| crystal | space group | theory | result |
|---|---|---|---|
| strontium oxyorthosilicate | No. 186 | DFT-r2SCAN | cell volume V 285.7 Å³; number of formula units Z 2 |
| CuGaInO<sub>4</sub> | No. 160 | SevenNet-l3i5 (machine-learned potential) | cell volume V (hexagonal axes, Z = 3) 251.3 Å³; volume per atom 11.97 Å³ |
| potarite (HgPd) | No. 123 | PET-OMAD-S (machine-learned potential) | cell volume V 33.83 Å³; number of atoms in the cell 2 |
| Cl<sub>4</sub>LiNa<sub>3</sub> | No. 221 | DFT-PBEsol | cell volume V 165.0 Å³; number of atoms in the cell 8 |
| O<sub>4</sub>TaV | No. 65 | MACE-MPA-0 (machine-learned potential) | cell volume V (12 atoms) 138.6 Å³; volume per atom 11.55 Å³ |
| LaCdFe2O6 | Pmc21 | r²SCAN+U | cell volume V (20 atoms) 229.4 Å³ |
| Nb<sub>4</sub>Ta<sub>5</sub> | No. 139 | DFT-r2SCAN | cell volume V (Z = 2) 324.8 Å³; volume per atom 18.04 Å³ |
| zinc blende GeSn | - | DFT-PBEsol | cell volume V 228.2 Å³; number of atoms in the cell 8 |
| Ag8Cu7Al | P3m1 | PET-OMat-S (machine-learned potential) | cell volume V (16 atoms) 242.9 Å³ |
| RbNa2Au3Bi2 | R-3m | SOGGA11 | cell volume V (hexagonal axes) 709.0 Å³; number of atoms in the cell 24 |
| Co<sub>2</sub>S<sub>2</sub>Tl | No. 139 | rev-vdW-DF2 | cell volume V (10 atoms) 175.3 Å³; volume per atom 17.53 Å³ |
| NbMo2Cu | Ama2 | DFT-PBEsol | cell volume V (Z = 4) 238.5 Å³ |
| HgMgS<sub>2</sub> | No. 156 | HSE12 | cell volume V (8 atoms) 193.7 Å³ |
| CoFePt | No. 156 | EAM (force field) | cell volume V 36.89 Å³; number of atoms in the cell 3 |
| Sc<sub>5</sub>Te<sub>8</sub>Tl | No. 12 | r²SCAN+rVV10 | cell volume V (Z = 2) 861.8 Å³; volume per atom 30.78 Å³ |
| Cl<sub>2</sub>NTb<sub>2</sub> | No. 164 | vdW-DF3-opt2 | cell volume V 102.0 Å³; number of formula units Z 1; volume per atom 20.40 Å³ |
| AlB<sub>7</sub>N<sub>8</sub> | No. 25 | PET-MAD-S 1.6+D3(BJ) (machine-learned potential) | cell volume V (16 atoms) 161.2 Å³ |
| AgInTi<sub>6</sub> | No. 200 | DFT-HSE06 | cell volume V (8 atoms) 138.4 Å³; volume per atom 17.29 Å³ |
| IrGe2 | Cmce | r²SCAN+rVV10 | cell volume V 390.5 Å³; number of atoms in the cell 24 |
| Ga<sub>2</sub>RhSc | No. 63 | DFT-r2SCAN | cell volume V (Z = 4) 264.2 Å³ |
| GeF2 | P4/nmm | DFT-r2SCAN | cell volume V (Z = 2) 74.86 Å³ |
| Al<sub>2</sub>B<sub>3</sub>N<sub>4</sub>P | No. 160 | PBE+D3(BJ) | cell volume V (hexagonal axes, Z = 3) 265.4 Å³ |
| AsIn<sub>3</sub>P<sub>2</sub> | No. 12 | DFT-PBEsol | cell volume V (Z = 4) 635.9 Å³ |
| S<sub>3</sub>SeZn<sub>4</sub> | No. 215 | rSCAN | cell volume V 161.2 Å³; number of formula units Z 1; volume per atom 20.15 Å³ |